Within r2SCAN, Au1 Hf1 in P4/nmm is found to have a plasma energy of 4.5 eV, a root mean square Fermi speed of 0.57 ×10⁶ m/s, a states of both spins at Fermi level of 0.46 per eV per atom, an electron phonon coupling lambda of 0.26, a transport electron phonon coupling of 0.28 and a phonon energy below which half of the transport coupling lies of 12 meV.
Phosphorus in an interstitial position in ordered Ga₁.₅Al₀.₅O₃ in P1̄ was studied in r2SCAN, against HSE06's band edges, where its defect's donor level, below the conduction-band bottom equals 1.22 eV, its defect's acceptor level, above the valence-band top equals 3.41 eV and its defect's deepest level, from the nearer band edge equals 1.87 eV.
Within r2SCAN, F6 Ge1 Mg1 in R3̄ (temp. 600 K) is found to have a lattice thermal conductivity (a) of 3.4 W/(m K), a lattice thermal conductivity (b) of 3.4 W/(m K) and a lattice thermal conductivity (c) of 4.4 W/(m K).
C₃H₁₄FInN₂O₆P₂ in P1̄ was studied in r2SCAN+rVV10, where its electron density of states mass equals 2.8 m_e, its effective density of conduction states at 300 K equals 1.1e+20 per cm³, its distance to the next conduction band equals 0.12 eV, its hole mass equals 17 m_e, its hole density of states mass equals 13 m_e and its effective density of valence states at 300 K equals 1.2e+21 per cm³.
AcTl3 in Pm-3m was studied in r2SCAN, where its states at the Fermi level per eV per atom of its element (Ac 6d) equals 0.78, its states at the Fermi level per eV per atom of its element (Ac 5f) equals 0.11, its states at the Fermi level per eV per atom of its element (Tl 6s) equals 0.051 and its states at the Fermi level per eV per atom of its element (Tl 6p) equals 0.40.
Within a dielectric-dependent hybrid + spin-orbit coupling, the SrZrₓTi₁₋ₓO₃ (x = 0.25)/BaₓPb₁₋ₓHfO₃ (x = 0.5) interface (substrate: PrScO₃(001)) (remark: this method failed a lab check: barrier for electrons) is found to have an electron barrier from the first layer into the second of 0.727 eV.
Within r2SCAN, W2NiPt8 in C2/m (remark: metallic, and in good metals electrons carry most of the heat) is found to have a bulk over shear modulus of 2.68, a longitudinal sound speed of 4.45 km/s, a transverse sound speed of 2.22 km/s, a mean sound speed of 2.49 km/s, a Debye temperature of 301 K and a minimum lattice thermal conductivity of 0.81 W/(m K).
CaB2S4 in Cccm was studied in MS-PBEl, where its formation energy equals -1.0 eV/atom.
Within r2SCAN, Al3 Ga1 Zr3 in C2/m is found to have a mean Bader basin volume (Zr) of 17.3 Å³, a mean Bader basin volume (Ga) of 24.6 Å³ and a mean Bader basin volume (Al) of 18.9 Å³.
Cu2 Hg1 S2 Se2 Sn1 in C2 was studied in PBEsol, where its volume equals 22 Å³/atom.
Ca2CdN in Cmcm was studied in r2SCAN, where its volume equals 22 Å³/atom.
Within r2SCAN, F8 Hg3 K2 in C2/m is found to have a shear modulus of 8 GPa and a Young's modulus of 21 GPa.
a-Si₀.₅₉Ta₀.₄₁O₂.₂₀₅ was studied in r2SCAN (remark: a learned potential made the glass), where its formation energy equals -2.927 eV/atom.
defect chalcopyrite CoGa₂S₄ was studied in r2SCAN and PBEsol+U, where its static dielectric constant equals 9.
Al1 Cu8 Zn2 in C2/m was studied in r2SCAN, where its unscreened plasma energy of free electrons equals 8.33 eV, its least unscreened plasma energy over polarisations equals 7.84 eV, its lowest plasmon equals 12.17 eV, its plasmonic quality −ε1/ε2 at 633 nm equals 5.8, its sunlight absorbed by an opaque piece equals 18 % and its daylight through a 10 nm film equals 56 %.
Within r2SCAN with independent particles and HSE06's gap, B6 H11 N5 O7 in P2₁ (gap: HSE06, wavelength: 589, thickness: 500) is found to have a spread of the onset of absorption between polarisations of 0.15 eV, an absorption coefficient at 589 nm of 0.00 per μm, a limiting solar efficiency of a film 500 nm thick of 0.0 %, an electronic permittivity by independent particles of 2.52 and a Abbe number of 57.3.
ordered Pt₂AgSe₃.₅S₀.₅ in C2 (two solute atoms near each other) was studied in TM (remark: doubtful: it includes the strain energy of another functional's geometry), where its interaction energy of the pair (negative for attraction) equals -0.025 eV.
Within r2SCAN with HSE06 band edges, a substitutional fluorine impurity at the oxygen site in Ge1 O6 Ta2 in Cc (4a site (0.42, 0.42, 0.08), most favorable growth conditions for the defect) (remark: further charges may be stable) is found to have a formation energy with Fermi level in mid gap of 0.42 eV.
Within r2SCAN, C7 Nb1 Sc12 in R3̄ is found to have a field gradient Vzz (Nb) of -1.89 ×10²¹ V/m², a field gradient's asymmetry (Nb) of 0.00, a quadrupole coupling size (Nb) of 14.6 MHz and a highest NQR line (Nb) of 2.44 MHz.
Within BEEF-vdW, Re5S2Se4Te4 in P3m1 is found to have a density of states within about 0.4 eV of the Fermi level of 0.731 states/eV per atom.
Within r2SCAN, Bi2Ga4O9 in Pbam is found to have a shear modulus of 57 GPa and a Young's modulus of 145 GPa.
Ba2 Lu2 O5 in Ima2 was studied in r2SCAN (remark: signs depend on the cell's orientation), where its piezoelectric stress coefficient (e15) equals -0.22 C/m², its piezoelectric stress coefficient (e24) equals -0.07 C/m², its piezoelectric stress coefficient (e31) equals -0.83 C/m², its piezoelectric stress coefficient (e32) equals -0.25 C/m² and its piezoelectric stress coefficient (e33) equals 0.13 C/m².
C2 Ga1 Mo4 Si1 in P6̄m2 was studied in r2SCAN, where its field gradient Vzz (Ga) equals -13.2 ×10²¹ V/m², its field gradient's asymmetry (Ga) equals 0.00, its quadrupole coupling size (Ga) equals 54.4 MHz, its highest NQR line (Ga) equals 27.2 MHz, its field gradient Vzz (Si) equals -5.32 ×10²¹ V/m² and its field gradient's asymmetry (Si) equals 0.00.
Within r2SCAN, BaCuZn2 in Cmcm (remark: metallic, and in good metals electrons carry most of the heat) is found to have a bulk over shear modulus of 2.48, a longitudinal sound speed of 3.42 km/s, a transverse sound speed of 1.75 km/s, a mean sound speed of 1.96 km/s, a Debye temperature of 206 K and a minimum lattice thermal conductivity of 0.48 W/(m K).
Al1 N1 Sc3 in Pm3̄m was studied in r2SCAN, where its states at the Fermi level per eV per atom of its element (Sc 3d) equals 0.75, its states at the Fermi level per eV per atom of its element (Al 3p) equals 0.010 and its states at the Fermi level per eV per atom of its element (N 2p) equals 0.020.
A missing hydrogen atom in C₄H₂Cl₂N₄O₂ in C2/c (8f site at (0.1, 0.07, 0.01), in equilibrium with the host's decomposition products) was studied in r2SCAN+rVV10 with HSE06 band edges, where its formation energy with Fermi level at valence band top (charge +1) equals 0.13 eV, its formation energy with Fermi level at valence band top (charge 0) equals 2.06 eV and its formation energy with Fermi level at valence band top (charge -1) equals 4.13 eV.
Ba2F5 in Ibam was studied in r2SCAN, where its lowest optical phonon at the zone centre (negative if imaginary) equals 73.10 cm⁻¹.
Within HSE06, Cu1 Mn1 Zr4 in P4/mmm is found to have a density of states within about 0.2 eV of the Fermi level of 0.504 states/eV per atom.
Within HSE06 + spin-orbit coupling, p-type carriers in Mg1 O3 Zr1 in R3c is found to have a Seebeck coefficient at 900 K (doping 1e+18 per cm³) of 920 μV/K, a Seebeck coefficient at 900 K (doping 1e+19 per cm³) of 721 μV/K, a Seebeck coefficient at 900 K (doping 1e+20 per cm³) of 523 μV/K and a Seebeck coefficient at 900 K (doping 1e+21 per cm³) of 324 μV/K.
Experimentally, CdS (F-43m) has a zone-centre LO phonon of 305 cm⁻¹ (zincblende, approximate). Within r2SCAN, hawleyite (CdS) is found to have a highest polar longitudinal frequency of 293 cm-1.
Within r2SCAN, Ti2Fe3 in I4/mmm is found to have a net magnetic moment of 0.7 μB/atom.
Within r2SCAN, Ca2ZnSi in P21/m is found to have a plasmonic quality −ε1/ε2 at 633 nm of 0.13, a sunlight absorbed by an opaque piece of 47 %, a daylight through a 10 nm film of 29 %, a width of hyperbolic range of 0.00 eV and a mean interband ε2 from 800 to 2500 nm of 21.